First-principles data

Al₂GeSiTe₆ (#1) | r2SCAN+rVV10 | total magnetic moment: 0.00 μB/formula unit
Sb₃AsTe₃ (#166) | r2SCAN+D4 | total magnetic moment: 0.00 μB/formula unit
Mo2Si (P6222) | PBEsol | total magnetic moment: 0.00 μB/formula unit
Sc-Ru-Au compound ScRu₃Au (#13) | r2SCAN | total magnetic moment: 0.00 μB/formula unit
Zr₇Sn₂N₆ (zirconium tin nitride) (#166) | r2SCAN | total magnetic moment: 0.00 μB/formula unit
BaNi2Ti2O7 (I4/mmm) | r2SCAN+rVV10 (remark: not the ground state) | total magnetic moment: 4.00 μB/formula unit
Fe-Ir-Zn compound Fe₂Ir₃Zn (#123) | LDA | total magnetic moment: 3.48 μB/formula unit
CaScInTeSe₆ (#5) | r2SCAN | total magnetic moment: 0.00 μB/formula unit
Mn₂Pd₅Si (manganese palladium silicide) (#55) | vdW-DF2 (remark: not the ground state) | total magnetic moment: 9.35 μB/formula unit
Mn₂HgTe₃ (manganese mercury telluride) (#119) | r2SCAN (remark: not the ground state) | total magnetic moment: 10.00 μB/formula unit
iron tetrafluoride (#121) | r2SCAN+rVV10 (remark: another spin order may be lower) | total magnetic moment: 4.0 μB/formula unit
Cs2ReCl6 (Fm-3m) | HSE06 (remark: other calculations of this phase find no net moment) | total magnetic moment: 3.00 μB/formula unit
L10 NiPd | r2SCAN | total magnetic moment: 1.22 μB/formula unit
MnAlSiO5 (Pnnm) | r2SCAN+U | total magnetic moment: 0.00 μB/formula unit
Gd-Ru-Pt compound Gd₂RuPt (#123) | r2SCAN+rVV10 | total magnetic moment: 14.01 μB/formula unit
Cd2SnCuO4 (Pmm2) | PBE (remark: another spin order may be lower) | total magnetic moment: 0.96 μB/formula unit